crystal & symmetry & method & remark & result \\
\hline
ScPtCuSn intermetallic & F$\bar{4}$3m & DFT (PBEsol) & - & cell volume (16 atoms) 266.8 Å³ \\
Ca2Pd4SiGeAs2 & Amm2 & PET-MAD-S 1.6 (machine-learned potential) & - & cell volume (20 atoms) 368.4 Å³; volume per atom 18.42 Å³ \\
gallium aluminum arsenide GaAl$_{7}$As$_{8}$ & Pmm2 & PET-OMAD-S (machine-learned potential) & - & cell volume 366.1 Å³; number of formula units Z 1; volume per atom 22.88 Å³ \\
MoAg$_{6}$ intermetallic & Fm$\bar{3}$m & EAM (force field) & - & cell volume (28 atoms) 533.2 Å³; volume per atom 19.04 Å³ \\
fersmite (CaNb$_{2}$O$_{6}$) & - & DFT-LDA & - & cell volume (Z = 4) 431.5 Å³ \\
iridium boride IrB$_{2}$ & Pmmn & DFT (PBEsol) & - & cell volume 56.66 Å³; number of atoms in the cell 6 \\
Mg4SbTe2Br & I-42m & r2SCAN+rVV10 & - & cell volume (16 atoms) 524.3 Å³ \\
magnesium yttrium indium oxide Mg$_{2}$YIn$_{5}$O$_{2}$ & I4/mmm & r2SCAN meta-GGA & - & cell volume (Z = 2) 454.6 Å³ \\
CNTi$_{3}$Zn & P$\bar{3}$m1 & r2SCAN meta-GGA & - & cell volume (Z = 2) 146.5 Å³; volume per atom 12.21 Å³ \\
GeMgP$_{4}$Sc$_{2}$ & Pm & r2SCAN+rVV10 & - & cell volume (Z = 10) 1619 Å³ \\
Ca2TlTaO6 & P4/mmm & DFT (PBE) & - & cell volume (10 atoms) 144.2 Å³; volume per atom 14.42 Å³ \\
strontium uranium oxide Sr$_{3}$UO$_{6}$ & P2$_{1}$/c & DFT (PBE) & - & cell volume 330.0 Å³; number of formula units Z 2; volume per atom 16.50 Å³ \\
aluminum oxide AlO & I4/mmm & PBEsol+D3(BJ)-ATM & - & cell volume 101.4 Å³; number of atoms in the cell 8 \\
Ru$_{2}$Cu$_{2}$Co intermetallic & Immm & HSE06 hybrid DFT & doubtful: it relaxed to a cell whose proportions differ from the given one's by over 8% & cell volume 131.1 Å³; number of atoms in the cell 10; volume per atom 13.11 Å³ \\
Ru$_{4}$RhAl$_{5}$ intermetallic & P4/mmm & r2SCAN+rVV10 & - & cell volume 131.6 Å³; number of atoms in the cell 10 \\
CsNbF6 & R-3m & PET-MAD-S 1.6 (machine-learned potential) & - & cell volume (hexagonal axes, 24 atoms) 455.6 Å³; volume per atom 18.98 Å³ \\
Li3NbSe4 & P-43m & DFT (PBE) & - & cell volume 250.6 Å³; number of atoms in the cell 8 \\
antifluorite Be$_{2}$C & - & PET-MAD-S 1.6 (machine-learned potential) & - & cell volume 80.97 Å³; number of atoms in the cell 12 \\
aluminum oxide Al$_{2}$O$_{3}$ & R3m & DFT (PBE) & - & cell volume (hexagonal axes) 139.8 Å³; number of formula units Z 3 \\
lanthanum carbide LaC$_{8}$ & P6/mmm & r2SCAN meta-GGA & - & cell volume (Z = 1) 101.7 Å³ \\
wurtzite CdTe & - & MACE-MPA-0 (machine-learned potential) & - & cell volume 147.4 Å³; number of formula units Z 2; volume per atom 36.86 Å³ \\
mercury antimonide Hg$_{3}$Sb$_{2}$ & P$\bar{3}$m1 & DFT (PBEsol) & doubtful & cell volume (Z = 1) 132.8 Å³ \\
rock-salt MoN & - & rev-vdW-DF2 & - & cell volume (8 atoms) 81.68 Å³; volume per atom 10.21 Å³ \\
Ba4Cd & I4/mmm & r2SCAN meta-GGA & - & cell volume (Z = 2) 550.9 Å³ \\